DFT results

Crystal  Space group  Case  Theory  Result  experimental value
FeB-type lanthanum monosilicide  -  -  r2SCAN  mean linear thermal expansion (100 K) 6.2 ppm/K; mean linear thermal expansion (200 K) 9.0 ppm/K; mean linear thermal expansion (300 K) 9.9 ppm/K; mean linear thermal expansion (400 K) 10.2 ppm/K; mean linear thermal expansion (500 K) 10.4 ppm/K; mean linear thermal expansion (700 K) 10.6 ppm/K  linear thermal expansion coefficient 8.3 10⁻⁶/K (293 to 793 K)
(VxRu1−x)2O5 (x = 0.625)  No. 59  disordered solid solution  r2SCAN+rVV10  mixing energy 43.7 meV/atom; interaction parameter 0.653 eV per shared site; density 4.33 g/cm³; volume above Vegard's law -3.4 %  -
(FexGa1−x)2O3 (x = 0.75)  No. 167  disordered solid solution  r2SCAN+U  mixing energy 14.5 meV/atom; interaction parameter 0.194 eV per shared site; density 5.51 g/cm³; volume above Vegard's law 0.3 %  -
Sc6SbSe5  C2/m  -  PBEsol  volume 20.4 Å³ per atom  -